SrCuMgF6 in P-31c
functional: r2SCAN and HSE06
maximum polar LO phonon wavenumber: 535 cm⁻¹

CaPa₂Se₆ in C2/m
functional: r2SCAN+rVV10
average volume of calcium atoms by Bader partitioning: 14.3 Å3
average volume of protactinium atoms by Bader partitioning: 20.0 Å3
average volume of selenium atoms by Bader partitioning: 39.6 Å3

chalcopyrite AgTlSe2 in I-42d, -0.75% biaxial strain in the (100) plane
functional: CAM-B3LYP
ΔE vs. the undeformed cell: 0.485 meV/atom
average in-plane stress (tensile positive): -0.344 GPa

MgHg₃Se₂Te₂ in Cmm2, lattice fixed to that of MgCd₃Se₂Te₂
functional: r²SCAN
median optical excitation energy: 3.153 eV

LaCuSiN in P4/nmm
functional: r²SCAN
unsigned quadrupole coupling constant (QCC) of Cu: 13.3 MHz
frequency of the uppermost Cu NQR line: 6.66 MHz
principal EFG component V_zz at the Si site: -1.30 ×10²¹ V/m²
EFG asymmetry (Si): 0.00
principal EFG component V_zz at the N site: 0.08 ×10²¹ V/m²
EFG asymmetry (N): 0.00

BiAl2S4 in P4/nnc, interstitial H, in the growth that favours it most
functional: r2SCAN with HSE06 band edges
E_form at the VBM (q = +1): -0.11 eV
E_form at the VBM (q = 0): 2.24 eV
E_form at the VBM (q = -1): 4.33 eV

Ba₂V₃O₉ in P2₁
functional: PBEsol+U
wavenumber of the most intense infrared band: 691 cm⁻¹
infrared intensity I_IR of the strongest IR-active phonon: 1356 km/mol
total IR intensity: 11502 km/mol
maximum polar LO phonon wavenumber: 953 cm⁻¹

orthorhombic CuTe (001) deposited on Ruddlesden-Popper Ba₂ZrS₄ (001)
functional: r2SCAN+rVV10
remark: this method failed a lab check: work of separation
interface separation energy: 0.32 J/m^2